Computed values

MoNiNpO6 [P-31c, #163] by r2SCAN+U → electron band mass 3.30 mₑ
Se4Tb5 [R-3m, #166] by r2SCAN+rVV10 → formation energy -1.82 eV atom⁻¹
zinc blende boron nitride, interstitial H diffusion, q=+1 by RPA+ on HSE06's orbitals (remark: this method missed its lab check) → migration energy barrier for 3D percolation 0.40 eV
Cs2LiRhBr6 [P-3m1] by r2SCAN+rVV10 → electron effective mass mn* (density of states) 4.5 mₑ, effective density of states in the conduction band at 300 K 2.4e+20 per cm³, splitting between the lowest and second-lowest conduction bands 0.28 eV, hole effective mass 3.9 mₑ, hole density-of-states effective mass 7.3 mₑ, 300 K effective density of valence-band states NV 5e+20 per cm³
GaGeKSe3 [Cmcm, #63] by HSE06 → computed smallest direct band-gap energy Eg,dir 1.36 eV, computed band gap with SOC 0.97 eV
GaO6SbZr [P42nm, #102] by r²SCAN (remark: signs depend on the cell's orientation) → r33^el -0.26 pm/V, r13^el 0.07 pm/V, r51^el 0.07 pm/V
In4IrMg [Pmma, #51] by r²SCAN → abs. cross section per particle volume (small sphere in water, 400–700 nm) 11 μm²/μm³, abs. cross section per particle volume (small sphere in water, 700–1350 nm) 3.5 μm²/μm³
Nb3S3Se [P63/m, #176] by r²SCAN → reflectivity (450 nm) 41 %, reflectivity (550 nm) 43 %, reflectivity (633 nm) 39 %, reflectivity (650 nm) 39 %
Cl2FPr [P63/mmc, #194] by r²SCAN → rms deviation of fluorine atoms from their equilibrium positions along one axis at 0 K 6.3 pm, rms deviation of fluorine atoms from their equilibrium positions along one axis at 300 K 13.1 pm, rms deviation of chlorine atoms from their equilibrium positions along one axis at 0 K 5.9 pm, rms deviation of chlorine atoms from their equilibrium positions along one axis at 300 K 13.0 pm, rms deviation of praseodymium atoms from their equilibrium positions along one axis at 0 K 3.7 pm, rms deviation of praseodymium atoms from their equilibrium positions along one axis at 300 K 10.5 pm
Na5Sn2 [R-3m, #166] by r²SCAN → u_rms,∥c(Na, 298 K) 0.229 Å, u_rms of Na perpendicular to c at 298 K 0.202 Å, u_rms,∥c(Sn, 298 K) 0.142 Å, u_rms of Sn perpendicular to c at 298 K 0.154 Å
zinc blende beryllium oxide by r2SCAN, of the electrons alone, at long wavelengths → Δn 0.000, refractive index n 1.720 [measured: BeO (P63mc): size of the birefringence = 0.014 (single crystal); BeO (bromellite (wurtzite type), P63mc): refractive index = 1.719 (at 589 nm)]
cubic silicon pyrophosphate [Pa-3, #205] by r²SCAN → convex hull distance ΔE_hull 39 meV atom⁻¹, crystal binding energy relative to isolated atoms 5.60 eV atom⁻¹, calculated density 2.99 g/cm³ [measured: density = 3.232 g/cm³ (cubic high-temperature form, X-ray density, X-ray powder diffraction)]
C14H8CuN4S2 [C2/c] by r2SCAN+rVV10 → V/N 11.4 Å3/atom
FeMnNiS4 [Imma, #74] by r²SCAN → shear modulus 36 GPa, elastic modulus 95 GPa
glassy Co0.75Zr0.17W0.08 by r²SCAN (remark: a learned potential made the glass) → mass density (ρ) 9.394 g/cm³, mean coordination number (MCN) 12.51, mean bond length 2.653 Å, formation energy relative to the pure elements 0.037 eV atom⁻¹
Fe3Ge2Sn [P6/mmm, #191], -1.5% uniaxial strain along [11-20], other dimensions held by r²SCAN → softest optical mode frequency at q = 0 (negative if unstable) 67.29 1/cm